According to r2SCAN+U, Mn3AsO8 (P63mc) has an energy above the convex hull of 98 meV/atom, a density of states at the Fermi level of 0.22 per eV per atom, an unrenormalised electronic heat capacity coefficient of 6.2 mJ/(mol K²) and a density of 4.92 g/cm^3.
At the DFT (r2SCAN) level, Rh2CuGe (Fm-3m) shows an energy above the convex hull of 0.0 meV/atom, a cohesive energy of the solid of 5.06 eV per atom, a density of states at the Fermi level of 0.36 per eV per atom, an unrenormalised electronic heat capacity coefficient of 3.40 mJ/(mol K²) and a density of 10.88 g/cm^3.
According to DFT (r2SCAN), orthorhombic Ba2PtGa5 (Cmcm) has an energy above the convex hull of 78 meV/atom, a cohesive energy of the solid of 3.58 eV per atom, a density of states at the Fermi level of 0.27 per eV per atom, an unrenormalised electronic heat capacity coefficient of 5.12 mJ/(mol K²), a density of 7.11 g/cm^3 and a ΔEf with SOC of -0.575 eV per atom.
At the DFT (r2SCAN) level, orthorhombic Ca3Ag6Sn5 (Immm) shows an energy above the convex hull of 11 meV/atom, a cohesive energy of the solid of 3.19 eV per atom, a density of states at the Fermi level of 0.39 per eV per atom, an unrenormalised electronic heat capacity coefficient of 12.9 mJ/(mol K²), a density of 6.97 g/cm^3 and a ΔEf with SOC of -0.353 eV per atom.
At the DFT (r2SCAN) level, tetragonal CaPd2Zn2 (I4/mmm) shows an energy above the convex hull of 76 meV/atom, a cohesive energy of the solid of 3.21 eV per atom, a density of states at the Fermi level of 0.32 per eV per atom, an unrenormalised electronic heat capacity coefficient of 3.75 mJ/(mol K²) and a density of 6.83 g/cm^3.
According to DFT (r2SCAN), tetragonal Ti6NiRh (I4/mmm) has an energy above the convex hull of 45 meV/atom, a cohesive energy of the solid of 5.08 eV per atom, a density of states at the Fermi level of 1.11 per eV per atom, an unrenormalised electronic heat capacity coefficient of 20.88 mJ/(mol K²) and a density of 6.02 g/cm^3.
At the DFT (r2SCAN) level, cubic ScWCr4 (F-43m) shows an energy above the convex hull of 244 meV/atom, a cohesive energy of the solid of 4.08 eV per atom, a density of states at the Fermi level of 0.54 per eV per atom, an unrenormalised electronic heat capacity coefficient of 7.68 mJ/(mol K²), a density of 8.89 g/cm^3 and a ΔEf with SOC of 0.249 eV per atom.
According to DFT (r2SCAN), V6FeGe (Pm-3) has an energy above the convex hull of 23 meV/atom, a cohesive energy of the solid of 4.78 eV per atom, a density of states at the Fermi level of 1.00 per eV per atom, an unrenormalised electronic heat capacity coefficient of 18.80 mJ/(mol K²) and a density of 6.98 g/cm^3.
At the r2SCAN+rVV10 level, NiAs-type scandium monotelluride (ScTe) (P6_3/mmc) shows an energy above the convex hull of 0.0 meV/atom, a cohesive energy of the solid of 4.72 eV per atom, a density of states at the Fermi level of 0.68 per eV per atom, an unrenormalised electronic heat capacity coefficient of 3.20 mJ/(mol K²), a density of 5.66 g/cm^3 and a ΔEf with SOC of -1.353 eV per atom. As measured, it has a density of 5.65 g/cm³ (hexagonal, 298 K).
At the DFT (r2SCAN) level, tetragonal Pd7SnTe2 (I4/mmm) shows an energy above the convex hull of 57 meV/atom, a cohesive energy of the solid of 4.00 eV per atom, a density of states at the Fermi level of 0.46 per eV per atom, an unrenormalised electronic heat capacity coefficient of 10.8 mJ/(mol K²), a density of 10.1 g/cm^3 and a ΔEf with SOC of -0.338 eV per atom.
According to DFT (r2SCAN), Zr2Ru5B4 (Pbam) has an energy above the convex hull of 0.0 meV/atom, a cohesive energy of the solid of 6.75 eV per atom, a density of states at the Fermi level of 0.36 per eV per atom, an unrenormalised electronic heat capacity coefficient of 9.3 mJ/(mol K²) and a density of 9.28 g/cm^3.
According to DFT (r2SCAN), MgNbRhIr (F-43m) has an energy above the convex hull of 41 meV/atom, a cohesive energy of the solid of 5.74 eV per atom, a density of states at the Fermi level of 0.81 per eV per atom, an unrenormalised electronic heat capacity coefficient of 7.64 mJ/(mol K²), a density of 11.1 g/cm^3 and a ΔEf with SOC of -0.555 eV per atom.
According to DFT (r2SCAN), triclinic La4Pt9Al24 (P-1) has an energy above the convex hull of 0.0 meV/atom, a cohesive energy of the solid of 5.10 eV per atom, a density of states at the Fermi level of 0.20 per eV per atom, an unrenormalised electronic heat capacity coefficient of 17.4 mJ/(mol K²), a density of 7.53 g/cm^3 and a ΔEf with SOC of -0.965 eV per atom.
At the DFT (r2SCAN) level, monoclinic TiNb2Te4 (C2/m) shows an energy above the convex hull of 5 meV/atom, a cohesive energy of the solid of 4.46 eV per atom, a density of states at the Fermi level of 0.46 per eV per atom, an unrenormalised electronic heat capacity coefficient of 7.56 mJ/(mol K²), a density of 7.16 g/cm^3 and a ΔEf with SOC of -0.647 eV per atom.
According to DFT (r2SCAN), orthorhombic Co2Ni (Cmcm) has an energy above the convex hull of 15 meV/atom, a cohesive energy of the solid of 4.71 eV per atom, a density of states at the Fermi level of 0.67 per eV per atom, an unrenormalised electronic heat capacity coefficient of 4.77 mJ/(mol K²) and a density of 9.23 g/cm^3.
According to DFT (r2SCAN), orthorhombic Ca3PdSi3 (Cmcm) has an energy above the convex hull of 43 meV/atom, a cohesive energy of the solid of 4.14 eV per atom, a density of states at the Fermi level of 0.29 per eV per atom, an unrenormalised electronic heat capacity coefficient of 4.83 mJ/(mol K²) and a density of 3.44 g/cm^3.
At the r2SCAN+rVV10 level, trigonal Ti3Se2S4 (P3m1) shows an energy above the convex hull of 2 meV/atom, a cohesive energy of the solid of 5.05 eV per atom, a density of states at the Fermi level of 0.12 per eV per atom, an unrenormalised electronic heat capacity coefficient of 2.43 mJ/(mol K²) and a density of 3.92 g/cm^3.
At the DFT (r2SCAN) level, hexagonal VRuP (P-62m) shows an energy above the convex hull of 27 meV/atom, a cohesive energy of the solid of 5.56 eV per atom, a density of states at the Fermi level of 0.58 per eV per atom, an unrenormalised electronic heat capacity coefficient of 4.08 mJ/(mol K²) and a density of 7.66 g/cm^3.
According to DFT (r2SCAN), orthorhombic Ho2ReC2 (Pnma) (remark: 4f levels left out) has an energy above the convex hull of 0.0 meV/atom, a density of states at the Fermi level of 0.37 per eV per atom, an unrenormalised electronic heat capacity coefficient of 4.30 mJ/(mol K²), a density of 11.06 g/cm^3 and a ΔEf with SOC of -0.576 eV per atom.
According to DFT (r2SCAN), tetragonal FeRh4ZnGa2 (P4/mmm) has an energy above the convex hull of 0.0 meV/atom, a cohesive energy of the solid of 4.82 eV per atom, a density of states at the Fermi level of 0.15 per eV per atom, an unrenormalised electronic heat capacity coefficient of 2.88 mJ/(mol K²) and a density of 10.45 g/cm^3.
According to DFT (r2SCAN), NiCo8S8 pentlandite has an energy above the convex hull of 65 meV/atom, a cohesive energy of the solid of 4.31 eV per atom, a density of states at the Fermi level of 0.40 per eV per atom, an unrenormalised electronic heat capacity coefficient of 16.0 mJ/(mol K²) and a density of 5.53 g/cm^3.
At the DFT (r2SCAN) level, Pt3Cu2Ag (P-3m1) shows an energy above the convex hull of 4 meV/atom, a cohesive energy of the solid of 4.76 eV per atom, a density of states at the Fermi level of 0.39 per eV per atom, an unrenormalised electronic heat capacity coefficient of 5.52 mJ/(mol K²), a density of 15.74 g/cm^3 and a ΔEf with SOC of -0.135 eV per atom.
At the DFT (r2SCAN) level, Sc2OsGa (P4/mmm) shows an energy above the convex hull of 0.0 meV/atom, a cohesive energy of the solid of 5.40 eV per atom, a density of states at the Fermi level of 0.33 per eV per atom, an unrenormalised electronic heat capacity coefficient of 3.16 mJ/(mol K²), a density of 8.27 g/cm^3 and a ΔEf with SOC of -0.635 eV per atom.
At the DFT (r2SCAN) level, trigonal TiCoNi (P-3m1) shows an energy above the convex hull of 138 meV/atom, a cohesive energy of the solid of 4.94 eV per atom, a density of states at the Fermi level of 0.62 per eV per atom, an unrenormalised electronic heat capacity coefficient of 4.38 mJ/(mol K²) and a density of 7.49 g/cm^3.
According to DFT (r2SCAN), orthorhombic Mg3Au2Ga3 (Cmcm) has an energy above the convex hull of 24 meV/atom, a cohesive energy of the solid of 2.92 eV per atom, a density of states at the Fermi level of 0.30 per eV per atom, an unrenormalised electronic heat capacity coefficient of 5.60 mJ/(mol K²), a density of 7.50 g/cm^3 and a ΔEf with SOC of -0.374 eV per atom.
At the DFT (r2SCAN) level, orthorhombic Ca6Ni2In (Immm) shows an energy above the convex hull of 58 meV/atom, a cohesive energy of the solid of 2.86 eV per atom, a density of states at the Fermi level of 0.57 per eV per atom, an unrenormalised electronic heat capacity coefficient of 12.15 mJ/(mol K²) and a density of 3.05 g/cm^3.
According to DFT (r2SCAN), LaYCo2 (Amm2) has an energy above the convex hull of 90 meV/atom, a cohesive energy of the solid of 4.39 eV per atom, a density of states at the Fermi level of 0.28 per eV per atom, an unrenormalised electronic heat capacity coefficient of 2.68 mJ/(mol K²) and a density of 6.25 g/cm^3.
At the DFT (r2SCAN) level, orthorhombic Zr3Pd2Zn9 (Immm) shows an energy above the convex hull of 32 meV/atom, a cohesive energy of the solid of 3.14 eV per atom, a density of states at the Fermi level of 0.35 per eV per atom, an unrenormalised electronic heat capacity coefficient of 11.5 mJ/(mol K²) and a density of 8.02 g/cm^3.
According to DFT (r2SCAN), tetragonal Sc2Ni6C (P4/mmm) has an energy above the convex hull of 36 meV/atom, a cohesive energy of the solid of 5.17 eV per atom, a density of states at the Fermi level of 0.64 per eV per atom, an unrenormalised electronic heat capacity coefficient of 13.50 mJ/(mol K²) and a density of 7.12 g/cm^3.
At the DFT (r2SCAN) level, orthorhombic HfIr (Cmcm) shows an energy above the convex hull of 0.0 meV/atom, a cohesive energy of the solid of 7.80 eV per atom, a density of states at the Fermi level of 0.31 per eV per atom, an unrenormalised electronic heat capacity coefficient of 1.46 mJ/(mol K²), a density of 17.26 g/cm^3 and a ΔEf with SOC of -1.051 eV per atom. In experiments on HfIr (phase not stated), the formation enthalpy is -196.1 kJ/mol (crystal structure not reported).
According to DFT (r2SCAN), monoclinic SrAu3In6 (P2_1/m) has an energy above the convex hull of 51 meV/atom, a cohesive energy of the solid of 3.05 eV per atom, a density of states at the Fermi level of 0.40 per eV per atom, an unrenormalised electronic heat capacity coefficient of 9.5 mJ/(mol K²), a density of 9.34 g/cm^3 and a ΔEf with SOC of -0.415 eV per atom.
At the DFT (r2SCAN) level, ScRu2B3 (Cmcm) shows an energy above the convex hull of 13 meV/atom, a cohesive energy of the solid of 6.54 eV per atom, a density of states at the Fermi level of 0.25 per eV per atom, an unrenormalised electronic heat capacity coefficient of 3.48 mJ/(mol K²) and a density of 7.35 g/cm^3.